Calculated properties

crystal & symmetry & functional & result & measured \\
\hline
monoclinic Br2Mg3O6Te2 & C2/m & r2SCAN+rVV10 shifted to the HSE06 gap & refractive index at 589 nm (at 35° from c) 1.84; refractive index at 589 nm (at 13° from a) 1.94; refractive index at 589 nm (along b) 1.98 & - \\
CsGdHgTe3 & Cmcm & r2SCAN+rVV10 shifted to the HSE06 gap & refractive index at 589 nm (along a) 3.15; refractive index at 589 nm (along b) 2.92; refractive index at 589 nm (along c) 3.35 & - \\
monoclinic CCe3Cl5 & C2/c & r2SCAN+U shifted to the HSE06 gap & refractive index at 589 nm (at 34° from a) 2.00; refractive index at 589 nm (along b) 2.05; refractive index at 589 nm (at 26° from c) 2.07 & - \\
orthorhombic AuI5K2O15 & Cmc2_1 & r2SCAN shifted to the HSE06 gap & refractive index at 589 nm (along a) 2.19; refractive index at 589 nm (along b) 2.08; refractive index at 589 nm (along c) 1.94 & - \\
orthorhombic NNa5O4Os & Cmcm & r2SCAN shifted to the HSE06 gap & refractive index at 589 nm (along a) 1.87; refractive index at 589 nm (along b) 1.97; refractive index at 589 nm (along c) 1.86 & - \\
monoclinic Mg2MnO6Ta & P2_1/m & r2SCAN+U shifted to the HSE06 gap & refractive index at 589 nm (at 7° from c) 2.10; refractive index at 589 nm (nearly perpendicular to the bc plane) 2.18; refractive index at 589 nm (along b) 2.23 & - \\
monoclinic CaF5La & C2/c & r2SCAN shifted to the HSE06 gap & refractive index at 589 nm (at 39° from a) 1.53; refractive index at 589 nm (along b) 1.56; refractive index at 589 nm (at 42° from c) 1.57 & - \\
monoclinic Ca5F12Li2 & C2/m & r2SCAN shifted to the HSE06 gap & refractive index at 589 nm (along b) 1.43; refractive index at 589 nm (nearly perpendicular to the bc plane) 1.44; refractive index at 589 nm (at 3° from c) 1.45 & - \\
rhombohedral KLaPo2 & R-3m & r2SCAN shifted to the HSE06 gap with spin–orbit coupling & refractive index at 589 nm (across c) 3.87; refractive index at 589 nm (along c) 3.08 & - \\
BaP3 & C2/m & r2SCAN+rVV10 shifted to the HSE06 gap & refractive index at 589 nm (nearly perpendicular to the bc plane) 3.31; refractive index at 589 nm (along b) 3.61; refractive index at 589 nm (at 5° from c) 3.82 & - \\
monoclinic C6H2CdN2O4 & P2_1/c & r2SCAN+rVV10 shifted to the HSE06 gap & refractive index at 589 nm (at 36° from a) 1.71; refractive index at 589 nm (along b) 1.91; refractive index at 589 nm (at 50° from c) 1.97 & - \\
Ag2PdP2O7 & C2/c & r2SCAN shifted to the HSE06 gap & refractive index at 589 nm (along c) 1.87; refractive index at 589 nm (along b) 1.91; refractive index at 589 nm (perpendicular to the bc plane) 1.94 & - \\
rhombohedral Ba2Co9O14 & R-3 & r2SCAN+U shifted to the HSE06 gap & refractive index at 589 nm (across c) 2.48; refractive index at 589 nm (along c) 2.49 & - \\
orthorhombic Cu2F2O & Fddd & r2SCAN shifted to the HSE06 gap & refractive index at 589 nm (along a) 1.61; refractive index at 589 nm (along b) 1.80; refractive index at 589 nm (along c) 1.80 & - \\
orthorhombic AsBiO4 & Pmn2_1 & r2SCAN shifted to the HSE06 gap & refractive index at 589 nm (along a) 2.09; refractive index at 589 nm (along b) 2.11; refractive index at 589 nm (along c) 2.11 & AsBiO4 (tetrarooseveltite, scheelite type, I41/a): refractive index 2.2 (at 589 nm, mean index); AsBiO4 (β, I41/a): refractive index 2.2 (at 589 nm, only one index listed) \\
CrTa2O5N & C2/m & r2SCAN+U shifted to the HSE06 gap & refractive index at 589 nm (along b) 2.26; refractive index at 589 nm (at 30° from c) 2.52; refractive index at 589 nm (at 30° from a) 2.66 & - \\